Simulation summary

At the GGA-PBEsol level, Hf4Fe4Cu2Rh2AlIn3 (space group Fmm2) (-0.5% biaxial strain in the (001) plane) shows a density of states N(E) averaged over approximately EF ± 0.4 eV of 0.631 states/eV per atom, a maximum local spin moment of 1.109 Bohr magnetons, a total energy per atom referenced to zero strain of 0.539 meV per atom and an avg. in-plane stress (+ = tension) of -1.042 GPa. According to r²SCAN+rVV10, I-42d CaGeN2(110) on R-3c Al2O3(11-23) has a work of separation W_sep of 2.01 J/m², a closest atomic contact across the interface of 1.81 angstrom and an interface dipole potential of -0.74 eV.